DFT results

(H3O)Al(H5O2)F5·2H2O in Pc by r2SCAN+rVV10 → electron occupation of the 3p subshell per aluminum atom 0.5, barycentre of the filled part of the Al 3p band referenced to the valence band edge Ev -3.54 eV, electron occupation of the 2p subshell per oxygen atom 5.0, barycentre of the filled part of the O 2p band referenced to the valence band edge Ev -3.17 eV, electron occupation of the 1s subshell per hydrogen atom 0.4, barycentre of the filled part of the H 1s band referenced to the valence band edge Ev -6.21 eV
MnSrSeO6 in P312, #149 by r2SCAN+U → B0 118 GPa
Mn2TlRb2Cl7 in I4/mmm, #139 by r2SCAN+U+rVV10 → mh (∥ ab) 9.4 m0, m*h,∥c 4.6 m0
Mg3Sb2 in P-3m1, #164 by HSE06+SOC → intrinsic conductivity normalised by the relaxation time τ at 300 K 0.00021 ×10¹⁸ per Ω m s, intrinsic conductivity normalised by the relaxation time τ at 600 K 0.066 ×10¹⁸ per Ω m s, intrinsic conductivity normalised by the relaxation time τ at 900 K 0.58 ×10¹⁸ per Ω m s
Hf2S in P6_3/mmc, #194, Hf 4f XPS peak, reference: hafnium, in space group 194 by DFT (r2SCAN) → binding energy with respect to EF 14.74 eV, core-electron binding energy shift (ΔCEBE) 0.54 eV, initial-state CLS 0.53 eV, core-hole screening contribution to the binding energy shift 0.01 eV
SrN in C2/m by DFT (r2SCAN) → B0 43 GPa
AlZn2NaS4 in Pmn2_1, #31 by r2SCAN+rVV10 → crystallographic density Dx 3.06 g/cc, energy relative to competing phases 43 meV atom⁻¹, cohesion energy 3.72 eV atom⁻¹
Fm-3m HfN(100) on Fm-3m PbS(100) by r2SCAN+rVV10 with HSE06 band edges (remark: this method failed a lab check: a barrier's change between two metals on one substrate) → p-type SBH 0.27 eV
NbVO5 in Pmn21, +2.4% biaxial strain in the (001) plane by DFT (r2SCAN) → energy relative to the unstrained structure 7.272 meV atom⁻¹, mean biaxial stress (tension positive) 3.505 GPa
ZrSr3Si2O9 in P2_1/c, #14 by DFT (r2SCAN) → electron occupation of the 4d subshell per zirconium atom 1.8, barycentre of the filled part of the Zr 4d band referenced to the valence band edge Ev -2.47 eV, electron occupation of the 3p subshell per silicon atom 0.9, barycentre of the filled part of the Si 3p band referenced to the valence band edge Ev -3.68 eV, electron occupation of the 2p subshell per oxygen atom 5.2, barycentre of the filled part of the O 2p band referenced to the valence band edge Ev -1.91 eV
WV in Amm2, #38 by hybrid DFT (HSE06) → computed band gap 0.00 eV
InEr3N in Pm-3m, #221 by DFT (r2SCAN) → ΔEf -1.21 eV atom⁻¹
YAg4In in F-43m by DFT (r2SCAN) → interband threshold energy Eib 0.50 eV, localised surface plasmon Q factor (−ε1/ε2) for 633 nm light 0.70, solar-weighted absorptance of an optically thick sample 28 %, visible light transmittance of a 10 nm film 16 %, average interband ε₂ between 800 and 2500 nm 56
Ag2ZnVTe4 in I-4 by PBEsol+SOC → magnetic moment per atom 0.13 μB per atom
Fm-3m K2S(110) on P-4m2 AlInAs2(100) [zincblende (110)] by r2SCAN+rVV10 with HSE06 band edges → valence band offset ΔEv (positive if lower in AlInAs2) -1.79 eV, conduction band offset ΔEc (positive if lower in AlInAs2) 0.17 eV
ZnIrMg in I4mm, #107 by DFT (r2SCAN) → computed band gap 0.00 eV